First-principles data

Crystal  Symmetry  Functional  Result
Zn4GeSiO8  P3m1  SevenNet-0 (machine-learned potential)  unit cell volume (14 atoms) 159.9 Å³
SnGe2Si2  Cm  GFN1-xTB (tight binding)  cell volume 492.8 Å³; number of formula units Z 4